DFT results

| formula | symmetry | method | result |
|---|---|---|---|
| CmAsO4 | I41/a | DFT-HSE06 | calculated direct gap Eg^dir 5.59 eV; bandgap calculated with spin–orbit coupling (SOC) 4.93 eV |
| InAl3N4 | Pmn21 | HSEsol | calculated direct gap Eg^dir 4.04 eV; bandgap calculated with spin–orbit coupling (SOC) 4.04 eV; mass per unit volume 4.63 g/cc; energy above the convex hull of competing phases 19 meV/atom |